* ScTiRe4 (F-43m, No. 216): DFT-r2SCAN cell volume V (24 atoms) 399.3 Å³
* η-Ti4Ni2O: DFT-r2SCAN volume of the unit cell 1437 Å³, number of atoms in the cell 112
* Ca2PdIn (P4/mmm): DFT-PBEsol cell volume 95.87 Å³, number of formula units Z 1
* YPtP (P-6m2, No. 187): DFT-r2SCAN cell volume 57.07 Å³, number of atoms in the cell 3
* ZrNbGeS6 (P3m1, No. 156): DFT (LDA) unit cell volume 168.9 Å³, number of atoms in the cell 9
* YIn2AlN4 (C2/m, No. 12): DFT-PBEsol volume of the unit cell (16 atoms) 192.6 Å³
* Ti2Ru2Rh4B (Imm2): DFT-r2SCAN cell volume (18 atoms) 240.3 Å³
* SrBi2O6 (P-31m): DFT-PBE unit cell volume 149.8 Å³, number of formula units Z 1
* PtCu6 (R-3m, No. 166): WC unit cell volume (hexagonal axes, 21 atoms) 253.6 Å³
* LaCrSi3 (P63/mmc, No. 194): DFT-r2SCAN volume of the unit cell 178.9 Å³, number of atoms in the cell 10, volume per atom 17.89 Å³
* B3PAs2 (Imm2, No. 44): PBEsol+D3(BJ) unit cell volume (12 atoms) 151.5 Å³, volume per atom 12.63 Å³
* NbRe2 (I4/mmm): DFT (LDA) conventional cell volume 92.61 Å³, number of formula units Z 2
* Be2CON2 (Pmn21, No. 31): DFT-r2SCAN unit cell volume (24 atoms) 173.3 Å³
* MgRh2O6 (P-31m, No. 162): MS1 unit-cell volume (Z = 1) 96.46 Å³
* Zr2TiPt9 (P-3m1, No. 164): DFT-PBEsol unit cell volume (12 atoms) 187.1 Å³, volume per atom 15.59 Å³
* Mg2AlGa3O8 (R-3m, No. 166): DFT-r2SCAN volume of the unit cell (hexagonal axes) 426.5 Å³, number of formula units Z 3
* CaLaF5 (I-4m2, No. 119): DFT-r2SCAN volume of the conventional unit cell 363.2 Å³, number of atoms in the cell 28
* TaMoW2 (P2/m, No. 10): DFT-PBEsol conventional cell volume (Z = 1) 63.97 Å³
* Mg2LiAlSe4 (I-42m, No. 121): DFT-PBEsol cell volume V 393.6 Å³, number of atoms in the cell 16
* LiScS2 (R-3m, No. 166): DFT-PBEsol unit cell volume (hexagonal axes, 12 atoms) 208.0 Å³
* ordered PSe1.5S0.5 (Cm, No. 8): HSE06+D3 unit cell volume (24 atoms) 561.7 Å³
* Ba4MgSn (P4/mmm, No. 123): PET-MAD-S 1.6 (machine-learned potential) conventional cell volume (6 atoms) 292.6 Å³, volume per atom 48.77 Å³
* TiBeSi (P-6m2, No. 187): DFT-PBE unit cell volume 38.19 Å³, number of atoms in the cell 3
* RbGeP (R3m): DFT-r2SCAN unit cell volume (hexagonal axes) 242.5 Å³, number of formula units Z 3
* GeSb2Te4 (R3m): rVV10 unit cell volume (hexagonal axes) 699.3 Å³, number of formula units Z 3, volume per atom 33.30 Å³
* CoBO3 (R-3c): DFT-r2SCAN unit cell volume (hexagonal axes, 30 atoms) 234.0 Å³
* NbNi6Si (Pm-3m, No. 221): DFT-r2SCAN conventional cell volume (Z = 4) 360.0 Å³
* Li5Fe3Si2O10 (C2, No. 5): r2SCAN+U unit cell volume (Z = 2) 342.0 Å³
* Cu3BS4 (I-42m): DFT-r2SCAN conventional cell volume (Z = 2) 250.7 Å³
* NaCu4P3 (R-3m, No. 166): DFT-r2SCAN volume of the conventional unit cell (hexagonal axes) 382.0 Å³, number of formula units Z 3
* InGa3N4 (P63mc): DFT-r2SCAN cell volume V 197.3 Å³, number of atoms in the cell 16
* MgSnPAs (I212121, No. 24): DFT-r2SCAN conventional cell volume 420.5 Å³, number of formula units Z 4